Compound & Symmetry & System & Theory & Result \\
\hline
SrFeSn₃ & I4mm, No. 107 & - & r²SCAN & relative change in magnetic moment per unit volumetric strain, (dM/M)/(dV/V) 1.34; B 49.9 GPa \\
diamond-cubic germanium & Fd-3m, No. 227 & Bi_{Ge}-N_{Ge} & HSE06 & complex binding energy (isolated defects minus complex) for Fermi level at the valence band maximum 0.71 eV; complex binding energy (isolated defects minus complex) for Fermi level in the middle of the gap 1.39 eV; complex binding energy (isolated defects minus complex) for Fermi level at the conduction band minimum 1.40 eV; complex binding energy (isolated defects minus complex) for neutral defects 1.77 eV \\